BaUTiO6 (P21/c), (011) surface, ending in O over O and Ba / r2SCAN meta-GGA / vertical relaxation of surface oxygen (negative towards the centre of the slab): -0.06 angstrom
Cu₃TaTe₃Se (11-20) surface (R3m, no. 160), Te-terminated, with half a plane of Cu and CuTaTeSe beneath / r²SCAN+rVV10 / vertical relaxation of surface tellurium (negative towards the centre of the slab): 0.01 angstrom
FeIr₂ (021) surface (Cmcm, no. 63), Fe-terminated, with Ir beneath / r2SCAN meta-GGA / vertical relaxation of surface iron (negative towards the centre of the slab): -0.17 angstrom
Ag3Sn (I4/mmm), (112) surface, ending in Ag3Sn over Ag3Sn / r2SCAN meta-GGA / vertical relaxation of surface silver (negative towards the centre of the slab): -0.01 angstrom / vertical relaxation of surface tin (negative towards the centre of the slab): 0.12 angstrom
ScAl₃C₃ (10-10) surface (P6₃/mmc, no. 194), terminated by Al₂C (out of Al₃C₃), with AlC₂ (out of Al₃C₃) and 2 Sc beneath / r2SCAN meta-GGA / vertical relaxation of surface aluminum (negative towards the centre of the slab): -0.23 angstrom / vertical relaxation of surface carbon (negative towards the centre of the slab): -0.03 angstrom
Al2S3 (I41/amd), (001) surface, ending in 2 S over 2 Al / r2SCAN meta-GGA / vertical relaxation of surface sulfur (negative towards the centre of the slab): 0.10 angstrom
BaMn₂O₃ (010) surface (Immm, no. 71), BaMn₂O₃-terminated, with BaMn₂O₃ beneath / r²SCAN+U / vertical relaxation of surface barium (negative towards the centre of the slab): -0.11 angstrom / vertical relaxation of surface manganese (negative towards the centre of the slab): -0.04 angstrom
Mg2HgZn2Se5 (I-4m2), (100) surface, ending in Mg2HgZn2Se5 over Mg2HgZn2Se5 / r²SCAN+rVV10 / vertical relaxation of surface mercury (negative towards the centre of the slab): -0.55 angstrom / vertical relaxation of surface magnesium (negative towards the centre of the slab): -0.38 angstrom / vertical relaxation of surface zinc (negative towards the centre of the slab): -0.51 angstrom